* double perovskite Ba2CaTeO6, point defect V(Te): DD-RSH-CAM (remark: further charges may be stable) transition level above valence band (+3/+2) 1.72 eV, transition level below conduction band (+3/+2) 5.17 eV, transition level above valence band (+2/0) 3.24 eV, transition level below conduction band (+2/0) 3.65 eV
* CuAu-I ordered InGaAs2 (P-4m2), Si on Ga's site next to a vacancy of In, an ordered alloy: DFT-HSE06 (remark: Si_Ga–v_In(+1) can rearrange into a lower defect; Si_Ga–v_In can rearrange into a lower defect; at or just beyond a band edge in HSE06) transition level above valence band (+1/0) -0.08 eV, transition level below conduction band (+1/0) 0.71 eV
* gallium mononitride, F(i)–Be(Ga) center: DFT-HSE06 (remark: Be_Ga–F_i can rearrange into a lower defect) transition level above valence band (0/-1) 1.61 eV, transition level below conduction band (0/-1) 1.59 eV, transition level above valence band (-1/-2) 2.19 eV, transition level below conduction band (-1/-2) 1.00 eV
* α-quartz germanium(IV) oxide (P3121), V(O)–Al(Ge) center: PBE0 transition level above valence band (+1/0) 3.85 eV, transition level above valence band (0/-1) 3.97 eV
* K3AlAs2 (P-1), point defect As(i): r²SCAN+rVV10 with HSE06 band edges (remark: further charges may be stable) transition level above valence band (0/-1) 0.62 eV, transition level below conduction band (0/-1) 0.54 eV
* Zn3InGaO6 (R3m), point defect V(Zn), crystallographic site 3a located at 0, 0, 0.12: DD-RSH-CAM transition level above valence band (+1/-1) 1.99 eV, transition level below conduction band (+1/-1) 2.22 eV, transition level above valence band (-1/-2) 2.71 eV, transition level below conduction band (-1/-2) 1.49 eV
* monoclinic HfO2 (P21/c), C on O's site next to interstitial Cu: DFT-HSE06 (remark: a level of C_O–Cu_i may be missing) transition level above valence band (0/-1) 2.87 eV, transition level below conduction band (0/-1) 2.81 eV
* HgCd2S3 (Cmc21), point defect V(Cd): r²SCAN+rVV10 with HSE06 band edges transition level above valence band (+4/+3) 0.08 eV, transition level below conduction band (+4/+3) 1.53 eV, transition level above valence band (+3/+2) 0.11 eV, transition level below conduction band (+3/+2) 1.50 eV, transition level above valence band (+2/0) 0.57 eV, transition level below conduction band (+2/0) 1.05 eV
* SrCuInS3 (P21/m), S vacancy, site 2e at 0.78 0.25 0.47: r²SCAN with HSE06 band edges transition level above valence band (+2/0) 0.54 eV, transition level below conduction band (+2/0) 1.13 eV
* ZnSnSbAs (Cc), point defect Sn(Zn): r²SCAN+rVV10 with HSE06 band edges (remark: further charges may be stable) transition level above valence band (+2/+1) 0.50 eV, transition level below conduction band (+2/+1) 0.01 eV, transition level above valence band (+1/0) 0.51 eV, transition level below conduction band (+1/0) 0.00 eV
* wurtz-kesterite Li2ZnSnSe4, point defect Zn(Sn): DFT-HSE06 transition level above valence band (0/-2) 1.29 eV, transition level below conduction band (0/-2) 1.28 eV
* Lu(SeO3)F (P21/m), point defect F(O), Wyckoff 2e, x = 0.08, y = 0.25, z = 0.47: r²SCAN with HSE06 band edges transition level above valence band (+1/0) 2.24 eV, transition level below conduction band (+1/0) 3.17 eV, transition level above valence band (0/-1) 3.26 eV, transition level below conduction band (0/-1) 2.15 eV
* Ge4Se9 (Pca21), O on Se's site, site 4a at 0.15 0.3 0.09: r²SCAN+rVV10 with HSE06 band edges (remark: further charges may be stable) transition level above valence band (0/-2) 2.21 eV, transition level below conduction band (0/-2) 0.07 eV
* orthorhombic silicon diarsenide (Pbam), point defect V(Si), Wyckoff position 4h (0.19, 0.76, 0.5): r²SCAN+rVV10 with HSE06 band edges (remark: further charges may be stable) transition level above valence band (0/-1) 0.30 eV, transition level below conduction band (0/-1) 1.20 eV, transition level above valence band (-1/-2) 0.96 eV, transition level below conduction band (-1/-2) 0.54 eV
* CsTmZnTe3 (Cmcm), substitutional vanadium on the zinc site: DFT-HSE06 (remark: 4f levels left out) transition level above valence band (+1/0) 0.48 eV, transition level below conduction band (+1/0) 1.61 eV, transition level above valence band (0/-1) 1.65 eV, transition level below conduction band (0/-1) 0.44 eV
* Cd4SeS3 (R3m), point defect V(S), crystallographic site 3a located at 0, 0, 0.56: DFT-HSE06 (remark: further charges may be stable) transition level above valence band (+2/0) 1.10 eV, transition level below conduction band (+2/0) 0.61 eV
* 4H-carborundum, C(i)–As(Si) center: DFT-HSE06 transition level above valence band (0/-1) 2.19 eV, transition level below conduction band (0/-1) 0.95 eV
* Li2Mg2P3O9N (P213), point defect V(O), 12b site (0.01, 0.89, 0.21): DFT-HSE06 (remark: further charges may be stable) transition level above valence band (+2/0) 2.67 eV, transition level below conduction band (+2/0) 4.79 eV, transition level above valence band (0/-1) 6.09 eV, transition level below conduction band (0/-1) 1.37 eV, transition level above valence band (-1/-2) 6.63 eV, transition level below conduction band (-1/-2) 0.83 eV
* Ag2InBS4 (I-4), point defect Co(In): r²SCAN with HSE06 band edges transition level above valence band (0/-1) 0.83 eV, transition level below conduction band (0/-1) 1.32 eV
* NaW2O5(AsO4) (P212121), point defect V(As): r²SCAN with HSE06 band edges (remark: further charges may be stable) transition level above valence band (+1/0) 1.36 eV, transition level below conduction band (+1/0) 1.86 eV, transition level above valence band (0/-1) 1.61 eV, transition level below conduction band (0/-1) 1.61 eV
* monoclinic gallium sesquioxide, point defect Zn(Ga): PBE0 transition level above valence band (+1/0) 1.05 eV, transition level above valence band (0/-1) 1.36 eV; vs experiment: Ga2O3 (β, C2/m): defect level above the valence band 0.79 eV (film, for Zn, deep acceptor, Zn on Ga site, Mg-Zn co-doped, optical absorption)